Computed values

At the MACE-MPA-0 (machine-learned potential) level, orthorhombic tridymite (SiO2) (C2221) shows a cell volume (24 atoms) of 379.2 Å³ and a volume per atom of 15.80 Å³.
According to MACE-MPA-0 (machine-learned potential), cubic VTi2 (Fd-3m) has a volume of the unit cell (24 atoms) of 375.7 Å³.
At the PBEsol+D3 level, tetragonal Sr2SiO4 (I4/mmm) shows a volume of the unit cell of 164.4 Å³ and a number of atoms in the cell of 14.
According to PET-OMat-S+D3(BJ) (machine-learned potential), rhombohedral Li2NbAsO6 (R3) has a unit cell volume (hexagonal axes) of 309.4 Å³ and a number of formula units Z of 3.